Calculated properties

Q: What does r2SCAN meta-GGA give for CaNiRuP$_2$ (I$\bar{4}$m2)?
A: The field gradient Vzz (P) is 4.85 ×10²¹ V/m² and the field gradient's asymmetry (P) is 0.43.

Task: estimate the r2SCAN meta-GGA result for PdAu$_4$Zn$_5$ (P4/mmm).
Answer: states at the Fermi level per eV per atom of its element (Pd 4d) 0.21, states at the Fermi level per eV per atom of its element (Au 5d) 0.061 and states at the Fermi level per eV per atom of its element (Zn 3d) 0.006

Task: estimate the r2SCAN meta-GGA result for NPbTi3 (Pm-3m).
Answer: formation energy -0.8 eV per atom

Q: What does r2SCAN meta-GGA give for Ru$_5$Rh$_4$ (I4/mmm)?
A: The interband ε2 (0.5 eV) is 287, the interband ε2 (0.75 eV) is 129, the interband ε2 (1 eV) is 81, the interband ε2 (1.25 eV) is 65, the interband ε2 (1.5 eV) is 56 and the interband ε2 (2 eV) is 40.

Task: estimate the HSE06 hybrid DFT result for Al incorporated on the Zn sublattice in Mg$_2$ZnP$_2$ (P3m1).
Answer: transition level above valence band (+1/0) 1.65 eV and transition level below conduction band (+1/0) 0.00 eV

Q: What does r2SCAN meta-GGA give for SrCdH$_2$O$_2$F$_2$ (Pm) (using the CaCdH$_2$O$_2$F$_2$ cell parameters)?
A: The lowest optical phonon at the zone centre (negative if imaginary) is 45.65 cm⁻¹, the mean electronic relative permittivity is 2.615 and the long-wavelength refractive index (mean over directions) is 1.617.

Task: estimate the r2SCAN meta-GGA result for the (023) face of Cr$_2$GeN (Cmcm).
Answer: work function 4.5 eV

Q: What does r2SCAN meta-GGA give for MgNb$_2$Ir$_3$ (P4/mmm)?
A: The mean Bader basin volume (Mg) is 5.0 Å³, the mean Bader basin volume (Nb) is 12.3 Å³ and the mean Bader basin volume (Ir) is 21.4 Å³.

Q: What does r2SCAN shifted to the HSE06 gap give for NaGeS2 (P2/m)?
A: The refractive index at long wavelengths is 2.18, the electronic permittivity is 4.77, the refractive index at 589 nm is 2.33, the birefringence at long wavelengths is 0.116, the birefringence at 589 nm is 0.136 and the onset of direct absorption at 1 per μm is 2.36 eV.

Q: What does r2SCAN+rVV10 give for r-boron monosulfide (R$\bar{3}$m) (calculated at 600 K)?
A: The lattice thermal conductivity is 66 W/(m K), the isotopically pure lattice thermal conductivity is 69 W/(m K), the lattice thermal conductivity in 100 nm grains is 34 W/(m K), the lattice thermal diffusivity is 25 mm²/s, the isochoric heat capacity is 2.63 MJ/(m³ K) and the heat capacity weighted anharmonic linewidth percent of frequency is 0.66.

Task: estimate the r2SCAN+rVV10 result for Rb3LiSc2Cl9 (P-3m1).
Answer: mean Bader charge (Rb) 0.88 e, mean Bader charge (Li) 0.92 e, mean Bader charge (Sc) 1.83 e and mean Bader charge (Cl) -0.80 e

Q: What does DFT-LDA give for Mg2Pt4B (Cmmm) (at 6 GPa)?
A: The density of states within about 0.2 eV of the Fermi level is 0.296 states/eV per atom.

Q: What does r2SCAN meta-GGA give for Hf9TiIn2 (P4/mmm)?
A: The field gradient Vzz (Ti) is -2.64 ×10²¹ V/m², the field gradient's asymmetry (Ti) is 0.00, the quadrupole coupling size (Ti) is 15.7 MHz, the highest NQR line (Ti) is 3.37 MHz, the field gradient Vzz (In) is 2.62 ×10²¹ V/m² and the field gradient's asymmetry (In) is 0.00.

Q: What does r2SCAN meta-GGA give for Ta$_2$In (I4/mmm)?
A: The elastic constant C13 is 103.2 GPa, the elastic constant C33 is 215.8 GPa, the elastic constant C44 is 113.9 GPa and the Poisson's ratio (Hill average) is 0.290.

Task: estimate the DFT (PBEsol) result for Pt$_3$O$_8$ (R$\bar{3}$).
Answer: density of states within about 0.4 eV of the Fermi level 0.637 states/eV per atom

Q: What does r2SCAN meta-GGA give for vanadium incorporated on the Ge sublattice in Hf$_3$Ge$_2$ (P4/mbm) (1 of 12 replaced)?
A: The density of states within about 0.4 eV of the Fermi level is 0.608 states/eV per atom.

Q: What does r2SCAN meta-GGA give for the (130) face of Ti$_3$SiO (Cmcm) (terminated by Si over Ti)?
A: The tensile surface stress averaged over directions is 2.4 N/m.

Task: estimate the r2SCAN+rVV10 result for C$_7$H$_2$NBr$_2$Cl (P2$_1$/m).
Answer: mean on site force constant (C) 731 N/m, mean on site force constant (H) 230 N/m, mean on site force constant (N) 639 N/m, mean on site force constant (Br) 143 N/m and mean on site force constant (Cl) 163 N/m

Task: estimate the r2SCAN meta-GGA result for Rb$_2$AlH$_4$F (P4/mmm).
Answer: volume 18 Å³ per atom

Task: estimate the r2SCAN+rVV10 result for BaSnO$_3$(100) [Pm$\bar{3}$m] with a RuO$_2$(110) [P4$_2$/mnm] overlayer (remark: this method failed a lab check: work of separation).
Answer: work of separation 1.59 J/m²

Q: What does r2SCAN meta-GGA give for Fe$_3$Ir (Pmmn)?
A: The states at the Fermi level is 0.69 per eV per atom.

Task: estimate the r2SCAN meta-GGA result for La5Pd (Cmmm).
Answer: elastic constant (C44) 19.4 GPa, elastic constant (C55) 11.5 GPa and elastic constant (C66) 12.6 GPa

Task: estimate the r2SCAN+rVV10 result for Cl4I2Rb2Ti (I4/mmm).
Answer: energy above hull 18 meV/atom, cohesive energy 3.50 eV/atom, density 3.59 g/cm³ and formation energy with spin-orbit coupling -1.858 eV/atom

Task: estimate the r2SCAN+rVV10 result for TmTl(100) [Pm$\bar{3}$m] with a NbAs(001) [I4$_1$md] overlayer, coincidence cell 3.
Answer: shortest distance across 3.02 Å and contact potential 0.893 eV

Task: estimate the r2SCAN meta-GGA result for LiCo$_5$S$_8$ (F$\bar{4}$3m).
Answer: interband ε2 (3 eV) 10 and interband ε2 (5 eV) 4.9

Task: estimate the SCAN result for Hf$_2$TiVO$_8$ (Pmm2) (at a pressure of 4.5 GPa).
Answer: density of states within about 0.4 eV of the Fermi level 0.121 states/eV per atom, spin polarisation near the Fermi level 98.68 % and largest spin moment on one atom 1.015 μB

Task: estimate the HSE06+SOC result for an AlAs$_{1-x}$Sb$_x$ (x = 0.6875)/GaP$_{1-x}$Sb$_x$ (x = 0.875) heterostructure grown on Al$_{0.5}$Ga$_{0.5}$Sb(001).
Answer: electron barrier from the first layer into the second -0.395 eV, hole barrier from the first layer into the second -0.502 eV, calculated first layer's gap 1.328 eV and calculated second layer's gap 0.432 eV

Q: What does r2SCAN+rVV10 shifted to the HSE06 gap give for Ba$_8$As$_4$Br$_3$Cl (R$\bar{3}$m)?
A: The refractive index at 589 nm (across c) is 2.73 and the refractive index at 589 nm (along c) is 2.72.

Task: estimate the r2SCAN meta-GGA result for Ag8Au (I4/mmm).
Answer: bulk modulus 109 GPa

Task: estimate the HSE06 hybrid DFT result for (NH$_4$)$_2$MnCl$_6$ (I4/m).
Answer: sizes of the largest moments within atomic spheres (Mn) 3.17 μB

Task: estimate the r2SCAN meta-GGA result for NiZn5 (Amm2).
Answer: states at the Fermi level per eV per atom of its element (Ni 3d) 0.64 and states at the Fermi level per eV per atom of its element (Zn 3d) 0.007

Q: What does r2SCAN meta-GGA give for TlAs$_2$O$_6$ (P$\bar{3}$1m)?
A: The rms displacement along one axis at 0 K (Tl) is 0.038 Å, the rms displacement along one axis at 0 K (As) is 0.033 Å and the rms displacement along one axis at 0 K (O) is 0.053 Å.